{"formula": "AuMn2N", "sg": "P63/mmc", "xc": "DFT (r2SCAN)", "mean Bader charge (Mn) [e]": 1.17, "mean Bader charge (Au) [e]": -0.71, "mean Bader charge (N) [e]": -1.62}
{"formula": "RaFr2I4", "sg": "C2/m", "xc": "r2SCAN+rVV10", "mean Bader charge (Fr) [e]": 0.83, "mean Bader charge (Ra) [e]": 1.54, "mean Bader charge (I) [e]": -0.80}
{"formula": "Ca2MnIr4P3", "sg": "P-4m2", "xc": "DFT (r2SCAN)", "mean Bader charge (Ca) [e]": 1.41, "mean Bader charge (Mn) [e]": 0.77, "mean Bader charge (Ir) [e]": -0.74, "mean Bader charge (P) [e]": -0.21}
{"formula": "ScLa3S6", "sg": "Pnnm", "xc": "DFT (r2SCAN)", "mean Bader charge (La) [e]": 1.92, "mean Bader charge (Sc) [e]": 1.89, "mean Bader charge (S) [e]": -1.28}
{"formula": "PtMgLa", "sg": "P21/m", "xc": "DFT (r2SCAN)", "mean Bader charge (La) [e]": 1.38, "mean Bader charge (Mg) [e]": 1.40, "mean Bader charge (Pt) [e]": -2.78}
{"formula": "CaNi2Si2", "sg": "P4/nmm", "xc": "DFT (r2SCAN)", "mean Bader charge (Ca) [e]": 1.37, "mean Bader charge (Ni) [e]": -0.71, "mean Bader charge (Si) [e]": 0.02}
{"formula": "SnAsI5", "sg": "P-1", "xc": "r2SCAN+rVV10", "mean Bader charge (Sn) [e]": 0.96, "mean Bader charge (As) [e]": 0.60, "mean Bader charge (I) [e]": -0.31}
{"formula": "PdCdAg2F6", "sg": "C2/m", "xc": "DFT (r2SCAN)", "mean Bader charge (Ag) [e]": 0.78, "mean Bader charge (Cd) [e]": 1.50, "mean Bader charge (Pd) [e]": 1.10, "mean Bader charge (F) [e]": -0.69}
{"formula": "SrBaSb", "sg": "F-43m", "xc": "r2SCAN+rVV10", "mean Bader charge (Ba) [e]": 1.09, "mean Bader charge (Sr) [e]": 1.28, "mean Bader charge (Sb) [e]": -2.37}
{"formula": "C11H17CoNO7S2", "sg": "C2/c", "xc": "r2SCAN+rVV10", "mean Bader charge (N) [e]": -1.35, "mean Bader charge (H) [e]": 0.16, "mean Bader charge (Co) [e]": 1.43, "mean Bader charge (C) [e]": 0.33, "mean Bader charge (O) [e]": -1.29, "mean Bader charge (S) [e]": 1.24}
{"formula": "Ca5Li2F12", "sg": "C2/m", "xc": "DFT (r2SCAN)", "mean Bader charge (Li) [e]": 0.92, "mean Bader charge (Ca) [e]": 1.68, "mean Bader charge (F) [e]": -0.85}
{"formula": "Hf4Mn3Ru", "sg": "P4/mmm", "xc": "DFT (r2SCAN)", "mean Bader charge (Hf) [e]": 1.20, "mean Bader charge (Mn) [e]": -1.05, "mean Bader charge (Ru) [e]": -1.65}
{"formula": "WFe2Ni9", "sg": "P4/mmm", "xc": "DFT (r2SCAN)", "mean Bader charge (W) [e]": 0.84, "mean Bader charge (Fe) [e]": 0.53, "mean Bader charge (Ni) [e]": -0.21}
{"formula": "In2LaBa2Sb4", "sg": "C2/m", "xc": "r2SCAN+rVV10", "mean Bader charge (Ba) [e]": 1.32, "mean Bader charge (La) [e]": 1.55, "mean Bader charge (In) [e]": 0.28, "mean Bader charge (Sb) [e]": -1.19}
{"formula": "Sn6Ir4La", "sg": "I-42m", "xc": "DFT (r2SCAN)", "mean Bader charge (La) [e]": 1.61, "mean Bader charge (Ir) [e]": -1.20, "mean Bader charge (Sn) [e]": 0.53}
{"formula": "Ga2Ac2S", "sg": "R-3m", "xc": "r2SCAN+rVV10", "mean Bader charge (Ac) [e]": 1.67, "mean Bader charge (Ga) [e]": -0.89, "mean Bader charge (S) [e]": -1.56}
{"formula": "C6H9N5O4", "sg": "P-1", "xc": "r2SCAN+rVV10", "mean Bader charge (C) [e]": 1.36, "mean Bader charge (H) [e]": 0.39, "mean Bader charge (O) [e]": -1.25, "mean Bader charge (N) [e]": -1.33}
{"formula": "InBi", "sg": "P4/nmm", "xc": "r2SCAN+rVV10", "mean Bader charge (In) [e]": 0.25, "mean Bader charge (Bi) [e]": -0.25}
{"formula": "ZnSr", "sg": "Cmcm", "xc": "DFT (r2SCAN)", "mean Bader charge (Sr) [e]": 1.23, "mean Bader charge (Zn) [e]": -1.23}
{"formula": "CuHo2B8O16", "sg": "Pbam", "xc": "r2SCAN+U", "mean Bader charge (Ho) [e]": 2.32, "mean Bader charge (Cu) [e]": 1.30, "mean Bader charge (B) [e]": 2.44, "mean Bader charge (O) [e]": -1.59}
{"formula": "KB6", "sg": "Pm-3m", "xc": "DFT (r2SCAN)", "mean Bader charge (K) [e]": 0.79, "mean Bader charge (B) [e]": -0.13}
{"formula": "BaErAgS3", "sg": "C2/m", "xc": "DFT (r2SCAN)", "mean Bader charge (Ag) [e]": 0.38, "mean Bader charge (Ba) [e]": 1.47, "mean Bader charge (Er) [e]": 1.99, "mean Bader charge (S) [e]": -1.28}
{"formula": "BaGaF5", "sg": "C2/c", "xc": "DFT (r2SCAN)", "mean Bader charge (Ba) [e]": 1.76, "mean Bader charge (Ga) [e]": 2.21, "mean Bader charge (F) [e]": -0.79}
{"formula": "HfInBa2O6", "sg": "Fm-3m", "xc": "DFT (r2SCAN)", "mean Bader charge (Ba) [e]": 1.59, "mean Bader charge (In) [e]": 1.98, "mean Bader charge (Hf) [e]": 2.65, "mean Bader charge (O) [e]": -1.30}